When tetragonal B₂Mg₃N₄ (space group No. 132) is calculated with DFT-r2SCAN, the unit cell volume is 266.4 Å³ and the number of atoms in the cell is 18.

We ran DFT-PBE on cubic zirconium silicate (space group No. 216) and found that its unit cell volume (Z = 4) is 572.4 Å³.

When orthorhombic ordered Ge₀.₈Si₀.₂ (space group No. 44) is calculated with DFT-PBE, the unit cell volume is 465.9 Å³ and the number of atoms in the cell is 20.

When orthorhombic gallium vanadate (space group No. 63) is calculated with DFT-PBEsol, the unit cell volume (Z = 4) is 275.9 Å³.

We ran HSEsol on Ti4WRu3 (space group P4/mmm) and found that its unit cell volume is 114.7 Å³ and its number of formula units Z is 1.

When 4H-ZnS (space group P63mc) is calculated with Stillinger-Weber (force field), the unit cell volume (Z = 4) is 158.0 Å³ and the volume per atom is 19.75 Å³.

We ran DFT-PBEsol on rock-salt scandium arsenide and found that its unit cell volume is 158.4 Å³, its number of atoms in the cell is 8 and its volume per atom is 19.80 Å³.

We ran DFT-r2SCAN on tetragonal Al₁₅Cu₄GaLa₅ (space group No. 79) and found that its unit cell volume is 988.0 Å³ and its number of formula units Z is 2.